First-principles data

PBEsol gives NiAs-type ScTe in P63/mmc a cell volume of 98.43 Å³ and a number of formula units Z of 2. r2SCAN predicts that Li3O in P-3m1 has a cell volume of 912.0 Å³ and a number of atoms in the cell of 80. PET-OMat-S (machine-learned potential) predicts that Sc6As2PSe3 in C2/m has a cell volume (24 atoms) of 485.5 Å³. r2SCAN predicts that Ru in Fm-3m has a cell volume of 54.43 Å³ and a number of atoms in the cell of 4. HSE06 predicts that Cs3SO4F in P-43m has a cell volume (9 atoms) of 212.5 Å³. r²SCAN+rVV10 gives HgCd3S4 in P-43m a cell volume of 201.4 Å³ and a number of formula units Z of 1. HSE06 predicts that NbIr2 in I4/mmm (remark: doubtful: it relaxed to a cell whose proportions differ from the given one's by over 8%) has a cell volume of 94.31 Å³ and a number of atoms in the cell of 6. r²SCAN+rVV10 predicts that CdZnS2 in R32 has a cell volume (hexagonal axes) of 985.3 Å³ and a number of atoms in the cell of 36. r2SCAN predicts that CdMg2O3 in P-3m1 has a cell volume (Z = 1) of 63.27 Å³. LDA gives InGaN2 in P3m1 a cell volume of 52.25 Å³, a number of formula units Z of 1 and a volume per atom of 13.06 Å³. r2SCAN gives Sr4AgTe5 in P3m1 a cell volume (10 atoms) of 366.1 Å³ and a volume per atom of 36.61 Å³. r2SCAN predicts that SrCaGaTaO6 in Pc has a cell volume of 237.8 Å³ and a number of atoms in the cell of 20. PBEsol predicts that Y4Al2O in I4/mmm has a cell volume of 325.6 Å³ and a number of atoms in the cell of 14. PET-OMat-S (machine-learned potential) gives K2H2Te in C2/c a cell volume (20 atoms) of 563.7 Å³. PBEsol predicts that Pb2ZnSSe2 in P3m1 has a cell volume of 359.5 Å³, a number of atoms in the cell of 12 and a volume per atom of 29.96 Å³. PET-OMat-S (machine-learned potential) gives SrAg2Se2 in C2/c a cell volume of 529.2 Å³, a number of atoms in the cell of 20 and a volume per atom of 26.46 Å³.